Computed values

[r²SCAN+rVV10] C16H10N4 [C2]: mean Bader basin volume (C) = 9.6 Å³, mean Bader basin volume (H) = 5.9 Å³, mean Bader basin volume (N) = 16.2 Å³
[r2SCAN meta-GGA] AgAu2Mg2Sc2Zn [P-4m2]: mean Bader basin volume (Sc) = 11.3 Å³, mean Bader basin volume (Mg) = 6.0 Å³, mean Bader basin volume (Ag) = 25.2 Å³, mean Bader basin volume (Au) = 31.6 Å³, mean Bader basin volume (Zn) = 22.6 Å³
[r²SCAN+U] akatoreite (Al2H8Mn9O32Si8): mean Bader basin volume (Mn) = 10.7 Å³, mean Bader basin volume (Al) = 3.2 Å³, mean Bader basin volume (H) = 1.9 Å³, mean Bader basin volume (Si) = 2.8 Å³, mean Bader basin volume (O) = 14.8 Å³
[r2SCAN meta-GGA] Ir5PdTi6 [C2/m]: mean Bader basin volume (Ti) = 9.2 Å³, mean Bader basin volume (Ir) = 21.2 Å³, mean Bader basin volume (Pd) = 18.2 Å³
[r²SCAN+rVV10] Ra3Si4P6 [P21/m]: mean Bader basin volume (Ra) = 29.9 Å³, mean Bader basin volume (Si) = 12.4 Å³, mean Bader basin volume (P) = 31.3 Å³
[r2SCAN meta-GGA] K4Bi2O5 [P-1]: mean Bader basin volume (K) = 20.3 Å³, mean Bader basin volume (Bi) = 27.4 Å³, mean Bader basin volume (O) = 18.2 Å³
[r2SCAN meta-GGA] Gd2PdSi3 [P6/mmm]: mean Bader basin volume (Gd) = 17.7 Å³, mean Bader basin volume (Pd) = 23.1 Å³, mean Bader basin volume (Si) = 20.2 Å³
[r2SCAN meta-GGA] Pt4Ag [Immm]: mean Bader basin volume (Pt) = 16.0 Å³, mean Bader basin volume (Ag) = 13.8 Å³